DFT results

Task: estimate the HSE06 result for LaYIrO5 [C2/m].
Answer: unit cell volume 454.1 Å³, number of atoms in the cell 32 and volume per atom 14.19 Å³

Task: estimate the GFN1-xTB (tight binding) result for hexagonal diamond Sn [P63/mmc].
Answer: unit cell volume (4 atoms) 138.1 Å³

Task: estimate the r2SCAN result for Rh3In [P6_3/mmc].
Answer: unit cell volume (8 atoms) 120.8 Å³ and volume per atom 15.10 Å³

Task: estimate the mBEEF result for SrGeAs2O8 [C2/m].
Answer: unit cell volume 322.5 Å³, number of atoms in the cell 24 and volume per atom 13.44 Å³

Task: estimate the r²SCAN+rVV10 result for Sr14Nb6O29 [P1].
Answer: unit cell volume (49 atoms) 716.9 Å³

Task: estimate the GFN1-xTB (tight binding) result for NbSSe [R3m].
Answer: unit cell volume (hexagonal axes) 147.8 Å³, number of formula units Z 3 and volume per atom 16.42 Å³

Task: estimate the r²SCAN+rVV10 result for Ba2BiBrCl6 [Imm2].
Answer: volume of the unit cell (Z = 2) 573.4 Å³

Q: What does PBE give for CuAu-ordered GaAlAs2 [P-4m2]?
A: The unit-cell volume (4 atoms) is 94.56 Å³.

Task: estimate the mBEEF result for Y2C3 [I-43d].
Answer: cell volume 562.7 Å³ and number of formula units Z 8

Q: What does PBEsol give for Ca4Fe4P4CN3 [I4mm]?
A: The unit cell volume is 425.8 Å³, the number of atoms in the cell is 32 and the volume per atom is 13.31 Å³.

Q: What does PBE give for wurtzite CdTe [P6_3mc]?
A: The unit cell volume is 145.8 Å³ and the number of formula units Z is 2.

Q: What does PBEsol give for Ga4AlN3As2 [Cm]?
A: The unit-cell volume (20 atoms) is 298.5 Å³ and the volume per atom is 14.93 Å³.

Task: estimate the r²SCAN+U result for ZnNiGeO4 [P4_122].
Answer: cell volume V 285.9 Å³ and number of atoms in the cell 28

Task: estimate the MACE-MPA-0 (machine-learned potential) result for SnGeSi2O8 [Pm].
Answer: volume of the unit cell (12 atoms) 114.6 Å³

Task: estimate the PBE result for Er2Ni2Tl [P4/mbm].
Answer: volume of the conventional unit cell (10 atoms) 197.2 Å³

Q: What does PBEsol give for HfZr2Pt2NiAl3 [Amm2]?
A: The cell volume (Z = 2) is 301.2 Å³.